## MoO2Cl2 in R32
r²SCAN with independent particles and HSE06's gap results
reciprocal dispersive power: 10.1
difference in optical absorption threshold between polarizations: 0.12 eV
high-frequency dielectric constant ε$_{∞}$ in the independent-particle approximation: 4.03
photovoltaic efficiency limit for an absorber thickness of 500 nm: 1.1 %
absorption coefficient at 589 nm: 0.00 per μm

## Zn$_{5}$SeS$_{4}$ in #119
r²SCAN with independent particles and HSE06's gap results
reciprocal dispersive power: 17.9
difference in optical absorption threshold between polarizations: 0.08 eV
high-frequency dielectric constant ε$_{∞}$ in the independent-particle approximation: 5.40
photovoltaic efficiency limit for an absorber thickness of 500 nm: 2.8 %
absorption coefficient at 589 nm: 0.00 per μm

## YScO$_{2}$(O$_{2}$) in #8
r²SCAN with independent particles and HSE06's gap results
reciprocal dispersive power: 43.6
difference in optical absorption threshold between polarizations: 0.02 eV
high-frequency dielectric constant ε$_{∞}$ in the independent-particle approximation: 3.83
photovoltaic efficiency limit for an absorber thickness of 500 nm: 0.0 %
absorption coefficient at 589 nm: 0.00 per μm